Calculated properties

When Sr7CaPd2O12 (strontium calcium palladium oxide) (R32) is calculated with DFT (r2SCAN), the electron effective mass m_n* (density of states) is 8.0 mₑ, the effective density of states at the conduction band edge at room temperature is 5.7e+20 cm⁻³, the ΔE to next CB is 0.00 eV, the m_h is 2.1 mₑ, the hole DOS effective mass is 1.9 mₑ and the effective valence band density of states (300 K) is 6.8e+19 cm⁻³. When RbTlHfS3 (rubidium thallium hafnium sulfide) (P21/m) is calculated with r2SCAN+rVV10, the electron effective mass m_n* (density of states) is 2.2 mₑ, the effective density of states at the conduction band edge at room temperature is 8.4e+19 cm⁻³, the ΔE to next CB is 0.17 eV, the m_h is 0.69 mₑ, the hole DOS effective mass is 1.8 mₑ and the effective valence band density of states (300 K) is 6e+19 cm⁻³. We ran r2SCAN+U+rVV10 on MnNpBr5 (C2/c) and found that its electron effective mass m_n* (density of states) is 15 mₑ, its effective density of states at the conduction band edge at room temperature is 1.5e+21 cm⁻³, its gap to the next-higher conduction band in the same spin channel is 0.00 eV, its energy separation to the opposite-spin conduction band minimum is 0.78 eV, its m_h is 2.5 mₑ and its hole DOS effective mass is 2.7 mₑ. When CsZrSe2F (P21/m) is calculated with r2SCAN+rVV10, the electron effective mass m_n* (density of states) is 3.6 mₑ, the effective density of states at the conduction band edge at room temperature is 1.7e+20 cm⁻³, the ΔE to next CB is 0.21 eV, the m_h is 0.51 mₑ, the hole DOS effective mass is 2.0 mₑ and the effective valence band density of states (300 K) is 7e+19 cm⁻³. When Na2Li2PbO4 (C2/m) is calculated with DFT (r2SCAN), the electron effective mass m_n* (density of states) is 0.42 mₑ, the effective density of states at the conduction band edge at room temperature is 6.8e+18 cm⁻³, the ΔE to next CB is 3.77 eV, the m_h is 3.7 mₑ, the hole DOS effective mass is 6.9 mₑ and the effective valence band density of states (300 K) is 4.6e+20 cm⁻³. When C6H6B2O4F2 (P-1) is calculated with r2SCAN+rVV10, the electron effective mass m_n* (density of states) is 1.2 mₑ, the effective density of states at the conduction band edge at room temperature is 3.2e+19 cm⁻³, the ΔE to next CB is 2.08 eV, the m_h is 4.2 mₑ, the hole DOS effective mass is 6.2 mₑ and the effective valence band density of states (300 K) is 3.9e+20 cm⁻³. When LiBaAuSe2 (Cmme) is calculated with r2SCAN+rVV10, the electron effective mass m_n* (density of states) is 0.38 mₑ, the effective density of states at the conduction band edge at room temperature is 5.9e+18 cm⁻³, the ΔE to next CB is 0.35 eV, the m_h is 0.53 mₑ, the hole DOS effective mass is 1.1 mₑ and the effective valence band density of states (300 K) is 2.8e+19 cm⁻³. When BaCu2Si2O7 (Pnma) is calculated with DFT (r2SCAN), the electron effective mass m_n* (density of states) is 11 mₑ, the effective density of states at the conduction band edge at room temperature is 9.4e+20 cm⁻³, the gap to the next-higher conduction band in the same spin channel is 0.00 eV, the m_h is 12 mₑ, the hole DOS effective mass is 12 mₑ and the effective valence band density of states (300 K) is 1.1e+21 cm⁻³. When CuAlBr2Cl2 (C2) is calculated with r2SCAN+rVV10, the electron effective mass m_n* (density of states) is 0.38 mₑ, the effective density of states at the conduction band edge at room temperature is 5.9e+18 cm⁻³, the ΔE to next CB is 1.19 eV, the m_h is 10 mₑ, the hole DOS effective mass is 12 mₑ and the effective valence band density of states (300 K) is 1e+21 cm⁻³. We ran r2SCAN+U on NiIrF6 (nickel iridium fluoride) (P-31c) and found that its electron effective mass m_n* (density of states) is 13 mₑ, its effective density of states at the conduction band edge at room temperature is 1.2e+21 cm⁻³, its gap to the next-higher conduction band in the same spin channel is 0.00 eV, its energy separation to the opposite-spin conduction band minimum is 2.36 eV, its m_h is 9.1 mₑ and its hole DOS effective mass is 9.8 mₑ. When Ag3Mn(IO3)6 (P-1) is calculated with DFT (r2SCAN), the electron effective mass m_n* (density of states) is 4.8 mₑ, the effective density of states at the conduction band edge at room temperature is 2.7e+20 cm⁻³, the gap to the next-higher conduction band in the same spin channel is 1.51 eV, the energy separation to the opposite-spin conduction band minimum is 1.20 eV, the m_h is 10 mₑ and the hole DOS effective mass is 7.5 mₑ. We ran r2SCAN+rVV10 on Rb2SnCl2F2 (I4/mmm) and found that its electron effective mass m_n* (density of states) is 1.1 mₑ, its effective density of states at the conduction band edge at room temperature is 2.7e+19 cm⁻³, its ΔE to next CB is 0.00 eV, its m_h is 0.51 mₑ, its hole DOS effective mass is 1.4 mₑ and its effective valence band density of states (300 K) is 4.2e+19 cm⁻³. When Tl2CeAs2O6 (C2/m) is calculated with r2SCAN+rVV10, the electron effective mass m_n* (density of states) is 45 mₑ, the effective density of states at the conduction band edge at room temperature is 7.5e+21 cm⁻³, the ΔE to next CB is 0.14 eV, the m_h is 0.94 mₑ, the intralayer hole effective mass is 1.5 mₑ and the hole DOS effective mass is 1.2 mₑ. We ran r2SCAN+rVV10 on Cs2ReBr4Cl2 (C2/m) and found that its electron effective mass m_n* (density of states) is 12 mₑ, its effective density of states at the conduction band edge at room temperature is 9.9e+20 cm⁻³, its gap to the next-higher conduction band in the same spin channel is 0.00 eV, its m_h is 4.7 mₑ, its hole DOS effective mass is 6.5 mₑ and its effective valence band density of states (300 K) is 4.2e+20 cm⁻³. When KPdAlF6 (potassium palladium aluminum fluoride) (P312) is calculated with DFT (r2SCAN), the electron effective mass m_n* (density of states) is 19 mₑ, the effective density of states at the conduction band edge at room temperature is 2.1e+21 cm⁻³, the gap to the next-higher conduction band in the same spin channel is 0.03 eV, the m_h is 42 mₑ, the hole DOS effective mass is 23 mₑ and the effective valence band density of states (300 K) is 2.8e+21 cm⁻³. When HgMnGa4S8 (P-4) is calculated with DFT (r2SCAN), the electron effective mass m_n* (density of states) is 0.28 mₑ, the effective density of states at the conduction band edge at room temperature is 3.7e+18 cm⁻³, the gap to the next-higher conduction band in the same spin channel is 0.64 eV, the m_h is 6.3 mₑ, the hole DOS effective mass is 8.0 mₑ and the effective valence band density of states (300 K) is 5.7e+20 cm⁻³. We ran DFT (r2SCAN) on KPO3 (P21/c) and found that its electron effective mass m_n* (density of states) is 0.55 mₑ, its effective density of states at the conduction band edge at room temperature is 1e+19 cm⁻³, its ΔE to next CB is 0.93 eV, its m_h is 39 mₑ, its hole DOS effective mass is 19 mₑ and its effective valence band density of states (300 K) is 2.1e+21 cm⁻³. We ran DFT (r2SCAN) on BaSrZn2F8 (barium strontium zinc fluoride) (I-4) and found that its electron effective mass m_n* (density of states) is 0.56 mₑ, its effective density of states at the conduction band edge at room temperature is 1.1e+19 cm⁻³, its ΔE to next CB is 2.69 eV, its m_h is 5.9 mₑ, its hole DOS effective mass is 4.6 mₑ and its effective valence band density of states (300 K) is 2.5e+20 cm⁻³. When CsNbV2O8 (P21/m) is calculated with DFT (r2SCAN), the electron effective mass m_n* (density of states) is 8.9 mₑ, the effective density of states at the conduction band edge at room temperature is 6.6e+20 cm⁻³, the ΔE to next CB is 0.00 eV, the m_h is 13 mₑ, the hole DOS effective mass is 13 mₑ and the effective valence band density of states (300 K) is 1.2e+21 cm⁻³. We ran DFT (r2SCAN) on LiAg2VO4 (I-4) and found that its electron effective mass m_n* (density of states) is 0.79 mₑ, its effective density of states at the conduction band edge at room temperature is 1.8e+19 cm⁻³, its ΔE to next CB is 1.11 eV, its m_h is 3.7 mₑ, its hole DOS effective mass is 12 mₑ and its effective valence band density of states (300 K) is 1e+21 cm⁻³. When SrAlCmO4 (I4mm) is calculated with DFT (r2SCAN), the electron effective mass m_n* (density of states) is 0.92 mₑ, the effective density of states at the conduction band edge at room temperature is 2.2e+19 cm⁻³, the gap to the next-higher conduction band in the same spin channel is 0.56 eV, the m_h is 2.2 mₑ, the hole DOS effective mass is 4.4 mₑ and the effective valence band density of states (300 K) is 2.4e+20 cm⁻³. We ran DFT (r2SCAN) on Ac2PtO4 (actinium platinum oxide) (Cmce) and found that its electron effective mass m_n* (density of states) is 4.9 mₑ, its effective density of states at the conduction band edge at room temperature is 2.7e+20 cm⁻³, its ΔE to next CB is 1.96 eV, its m_h is 1.7 mₑ, its hole DOS effective mass is 8.0 mₑ and its effective valence band density of states (300 K) is 5.7e+20 cm⁻³. When ordered Ge0.25Si0.75O2 (P3221) is calculated with DFT (r2SCAN), the electron effective mass m_n* (density of states) is 0.55 mₑ, the effective density of states at the conduction band edge at room temperature is 1e+19 cm⁻³, the ΔE to next CB is 1.33 eV, the m_h is 12 mₑ, the hole DOS effective mass is 12 mₑ and the effective valence band density of states (300 K) is 9.8e+20 cm⁻³. We ran r2SCAN+U on PbMgNiO4 (lead magnesium nickel oxide) (Imma) and found that its electron effective mass m_n* (density of states) is 0.33 mₑ, its effective density of states at the conduction band edge at room temperature is 4.7e+18 cm⁻³, its gap to the next-higher conduction band in the same spin channel is 1.53 eV, its m_h is 2.1 mₑ, its hole DOS effective mass is 6.7 mₑ and its effective valence band density of states (300 K) is 4.3e+20 cm⁻³. We ran DFT (r2SCAN) on AgTiO(AsO4) (C2/c) and found that its electron effective mass m_n* (density of states) is 1.6 mₑ, its effective density of states at the conduction band edge at room temperature is 5e+19 cm⁻³, its ΔE to next CB is 0.24 eV, its m_h is 5.5 mₑ, its hole DOS effective mass is 9.2 mₑ and its effective valence band density of states (300 K) is 7e+20 cm⁻³. We ran r2SCAN+U on La2MgMoO6 (lanthanum magnesium molybdenum oxide) (P-1) and found that its electron effective mass m_n* (density of states) is 4.0 mₑ, its effective density of states at the conduction band edge at room temperature is 2e+20 cm⁻³, its gap to the next-higher conduction band in the same spin channel is 0.93 eV, its m_h is 15 mₑ, its hole DOS effective mass is 14 mₑ and its effective valence band density of states (300 K) is 1.3e+21 cm⁻³. When KLiPbO3 (potassium lithium lead oxide) (P21/m) is calculated with DFT (r2SCAN), the electron effective mass m_n* (density of states) is 0.48 mₑ, the effective density of states at the conduction band edge at room temperature is 8.4e+18 cm⁻³, the ΔE to next CB is 1.59 eV, the m_h is 6.9 mₑ, the hole DOS effective mass is 10 mₑ and the effective valence band density of states (300 K) is 8.2e+20 cm⁻³. We ran r2SCAN+rVV10 on PbPmInBr6 (lead promethium indium bromide) (P-31c) and found that its electron effective mass m_n* (density of states) is 4.9 mₑ, its effective density of states at the conduction band edge at room temperature is 2.7e+20 cm⁻³, its ΔE to next CB is 0.00 eV, its m_h is 1.4 mₑ, its hole DOS effective mass is 1.4 mₑ and its effective valence band density of states (300 K) is 4.2e+19 cm⁻³. We ran DFT (r2SCAN) on Gd4Hf3O12 (gadolinium hafnium oxide) (P-1) and found that its electron effective mass m_n* (density of states) is 5.0 mₑ, its effective density of states at the conduction band edge at room temperature is 2.8e+20 cm⁻³, its gap to the next-higher conduction band in the same spin channel is 0.04 eV, its m_h is 6.9 mₑ, its hole DOS effective mass is 7.1 mₑ and its effective valence band density of states (300 K) is 4.8e+20 cm⁻³. We ran r2SCAN+U on BiFeO3 (Pm) and found that its electron effective mass m_n* (density of states) is 0.41 mₑ, its effective density of states at the conduction band edge at room temperature is 6.5e+18 cm⁻³, its gap to the next-higher conduction band in the same spin channel is 0.42 eV, its m_h is 1.4 mₑ, its hole DOS effective mass is 1.7 mₑ and its effective valence band density of states (300 K) is 5.8e+19 cm⁻³. When RbAgBrCl (Cmcm) is calculated with r2SCAN+rVV10, the electron effective mass m_n* (density of states) is 0.37 mₑ, the effective density of states at the conduction band edge at room temperature is 5.5e+18 cm⁻³, the ΔE to next CB is 1.07 eV, the m_h is 1.2 mₑ, the hole DOS effective mass is 5.6 mₑ and the effective valence band density of states (300 K) is 3.3e+20 cm⁻³. We ran DFT (r2SCAN) on Tl2TcCl2F4 (C2/m) and found that its electron effective mass m_n* (density of states) is 17 mₑ, its effective density of states at the conduction band edge at room temperature is 1.8e+21 cm⁻³, its gap to the next-higher conduction band in the same spin channel is 0.01 eV, its m_h is 39 mₑ, its hole DOS effective mass is 21 mₑ and its effective valence band density of states (300 K) is 2.4e+21 cm⁻³.